With DFT-PBE, we obtain for La2ThN3 (P-3m1, no. 164) a unit cell volume (Z = 1) of 109.4 Å³ and a volume per atom of 18.23 Å³. Calculations on RuCo2AlC (P4/mmm, no. 123) with optPBE-vdW yield a unit cell volume (Z = 1) of 56.59 Å³. Calculations on Li2Sr3CuAs3 (Cmcm) with r2SCAN+rVV10 yield a unit cell volume of 826.2 Å³, a number of formula units Z of 4 and a volume per atom of 22.95 Å³. Calculations on NaDyMgSe3 (P2_1/c, no. 14) with DFT-r2SCAN yield a unit cell volume of 576.7 Å³ and a number of formula units Z of 4. With DFT-r2SCAN, we obtain for Rh5Pb3 (Cmmm, no. 65) a unit cell volume of 274.7 Å³ and a number of atoms in the cell of 16. Calculations on Cu5HgSn2Te4Se4 (P-42m, no. 111) with DFT-r2SCAN yield a unit cell volume of 417.6 Å³ and a number of atoms in the cell of 16. Calculations on TiMoN (I4_1md, no. 109) with SevenNet-l3i5 (machine-learned potential) yield a unit cell volume of 146.9 Å³, a number of atoms in the cell of 12 and a volume per atom of 12.24 Å³. With DFT-HSE06, we obtain for Mg2RhAl2In (C2/m, no. 12) a unit cell volume of 217.7 Å³ and a number of formula units Z of 2. With PET-OMat-S (machine-learned potential), we obtain for Mg3Zn2O5 (I4/mmm, no. 139) a unit cell volume of 197.6 Å³ and a number of formula units Z of 2. Calculations on V3Pd4 (P6/mmm) with DFT (LDA) yield a unit cell volume of 94.09 Å³, a number of atoms in the cell of 7 and a volume per atom of 13.44 Å³. With DFT-PBEsol, we obtain for Mg2LaHg2 (Fmmm, no. 69) a unit cell volume (Z = 4) of 493.8 Å³. With r2SCAN+D3(BJ)-ATM, we obtain for NbVO5 (Cm) a unit cell volume of 182.5 Å³, a number of formula units Z of 2 and a volume per atom of 13.03 Å³. With PET-MAD-S 1.6 (machine-learned potential), we obtain for MgAgI3 (R-3, no. 148) a unit cell volume (hexagonal axes, 30 atoms) of 1039 Å³. With DFT-PBEsol, we obtain for NaIrS2 (R-3m, no. 166) a unit cell volume (hexagonal axes, 12 atoms) of 210.6 Å³. With DFT-r2SCAN, we obtain for LaSeH (P-6m2) a unit cell volume (Z = 1) of 59.82 Å³ and a volume per atom of 19.94 Å³. Calculations on AgNi5 (Cmmm, no. 65) with DFT-PBEsol yield a unit cell volume (12 atoms) of 137.0 Å³.